Calculated properties

Crystal	Space group	Theory	Plasma frequency [eV]	Fermi velocity v_F (rms) [×10⁵ m/s]	Resistivity–mean free path product (ρλ) [×10⁻¹⁶ Ω m²]	Minimum plasma energy ħω_p [eV]	Maximum Drude plasma frequency [eV]	Product of resistivity and electron mean free path along the most favourable axis [×10⁻¹⁶ Ω m²]
Hf₄MnRu₃	P4/mmm	r²SCAN	4.56	5.70	16.3	4.15	4.76	14.6
Y₄ScTe₅	I4/mmm	r²SCAN+rVV10	3.54	5.56	23.1	1.29	4.23	16.3